First-principles data

* CsNa2P (space group Pmmn, #59): BSE on r2SCAN P K-edge linear dichroism 0.19 Mb, BSE depth of the lowest-energy P K-edge XAS peak below the CBM -1.1 eV